Cs2Pd2ThTe4 (cesium palladium thorium telluride) (#12) by r²SCAN+rVV10 → magnitude of the Pd quadrupole coupling constant 147 MHz, highest Pd NQR frequency 39.4 MHz, principal EFG component V_zz at the Th site 5.82 ×10²¹ V/m², asymmetry parameter of the electric field gradient at Th 0.41, magnitude of the Th quadrupole coupling constant 438 MHz, highest Th NQR frequency 127 MHz
SrSnO3 (strontium tin oxide) (#74) by r²SCAN → pressure dependence ∂ν_i/∂P of the highest-frequency vibration 7.5 cm-1/GPa, Grüneisen parameter of the highest-frequency mode 1.59, lowest mode Grüneisen parameter γ_i, excluding modes below 50 cm-1 0.65, volumetric elastic modulus 162 GPa
LiCrBr4 (I-4) by r²SCAN → V/N 30.9 Å³ per atom
NaMgIrH6 (sodium magnesium iridium hydride) (#216), neutral hydrogen monovacancy, 36-atom cell, from the pure elements by HSE06 (remark: doubtful: it includes the strain energy of another functional's geometry) → E_f 1.54 eV
BiMgGa2O6 (bismuth magnesium gallium oxide) (#15) by HSE06 → maximum absolute local magnetic moment on O (atomic-sphere integration) 0.23 Bohr magnetons, maximum absolute local magnetic moment on Bi (atomic-sphere integration) 0.11 Bohr magnetons
Zn2CoWO6 (zinc cobalt tungsten oxide) (#146) by r²SCAN+U → average net Bader charge per Zn atom 1.37 e, average net Bader charge per Co atom 1.46 e, average net Bader charge per W atom 3.20 e, average net Bader charge per O atom -1.23 e
Zn2SnSiP4 (I-4) by HSE06 → theoretical E_g^dir 2.17 eV, theoretical SOC-corrected band gap 1.92 eV
Pb3SnTe4 (lead tin telluride) (#221) by HSE06 with spin–orbit coupling → undoped Seebeck coefficient at 300 K 6 uV/K, undoped Seebeck coefficient at 600 K -35 uV/K, undoped Seebeck coefficient at 900 K -39 uV/K